First-principles data

At the r2SCAN level, Pb4BaCs2 (Cmcm) shows an enthalpy of formation of -0.46 eV per atom.

According to PBEsol, In5Mg3Ni4 (P-43m) (in the unit cell of Pt4Mg3In5) has a lowest zone-centre optic mode frequency (negative when imaginary) of 68.13 1/cm.

As measured, MgSiO3 (enstatite, Pbca) has a band gap of 8.8 eV (300 K, normal-incidence specular reflectance). According to r2SCAN+D3(BJ), akimotoite (MgSiO3) (R-3) has a calculated band gap Eg of 7.24 eV.

According to r2SCAN+rVV10, ordered Cs0.5Li0.5Sn (Fd-3m) has a shear modulus G of 9 GPa and a Young's modulus of 22 GPa.

According to r2SCAN, LaNiZn4 (P-6m2) has a CIELAB lightness L* of 79, a CIELAB a* (+ red, − green) of -5, a colour coordinate b* of 0.00 and a chroma (C*ab) of 5.

According to r2SCAN, Fe5Al (C2/m) has a Fe–Fe nearest-neighbor distance of 2.42 Å and a nearest-neighbour Fe–Al distance of 2.51 Å.

At the r2SCAN level, the neutral O_{i} defect in FeAgS2O8 (C2/m) (supercell size: 36 atoms, reference: pure elements) (remark: not the ground state) shows a formation enthalpy of 2.02 eV.

At the r2SCAN level, Pt2HfSr (P4/mmm) (remark: metallic, and in good metals electrons carry most of the heat) shows a Pugh ratio (K/G) of 2.48, a P-wave velocity VP of 3.50 km s⁻¹, a transverse wave speed cT of 1.79 km s⁻¹, a Debye velocity of 2.01 km s⁻¹, a Debye temperature TD of 215 K and a minimum lattice thermal conductivity of 0.51 W m⁻¹ K⁻¹.

At the r2SCAN level, AlIr2TiY (I-4m2) shows a length of lattice vector a of 4.020 Å, a cell length c of 11.39 Å, a crystallographic density Dx of 9.886 g/cm3, an average nearest-neighbor distance ⟨dNN⟩ of 2.652 Å and a min. internuclear distance of 2.532 Å.

According to r2SCAN with HSE06 band edges, the O_{i} defect in Nb2Ba2O7 (Cmc21) (defect formation energy minimized over growth conditions) (remark: further charges may be stable) has a defect formation energy with EF halfway between the VBM and CBM of 2.25 eV.

At the r2SCAN level, YbCd2 (P63/mmc) shows an energy below which phonons contribute half of the electrical resistivity at 77 K of 8.4 meV.

At the r2SCAN+rVV10 with HSE06 band edges level, monolayer PtS2 on a RuAl (110) electrode (remark: the sheet didn't stay whole; this method failed a lab check: a barrier's change between two contacts, against spectra) shows a Schottky barrier to the conduction band of 1.16 eV and a Schottky barrier to the valence band of 1.49 eV.